Computed values

r²SCAN run on Ca2La2Rh (P4/mmm) (remark: doubtful) finished: ρλ product along [001] = 24.79 10⁻¹⁶ Ω m²
r²SCAN run on Zr2Ni2GeSi (P4mm), lattice fixed to that of Nb2Ni2GeSi finished: ρλ product along [001] = 17.88 10⁻¹⁶ Ω m²
GGA-PBEsol run on SrCuIn3 (I4mm), lattice fixed to that of LaCuIn3 finished: ρλ product along [001] = 13.88 10⁻¹⁶ Ω m²
r²SCAN run on Sc2HfAu2 (P-3m1) finished: ρλ product along [001] = 31.14 10⁻¹⁶ Ω m²
r²SCAN run on Mo4Al (I4/m) finished: ρλ product along [001] = 13.26 10⁻¹⁶ Ω m²
GGA-PBEsol run on Pt2Al3 (P-3m1) finished: ρλ product along [001] = 27.85 10⁻¹⁶ Ω m²
r²SCAN run on Sr2PdGa3 (P-6m2) finished: ρλ product along [001] = 28.06 10⁻¹⁶ Ω m²
r²SCAN run on YRh3Al2 (P6/mmm) finished: ρλ product along [001] = 5.819 10⁻¹⁶ Ω m²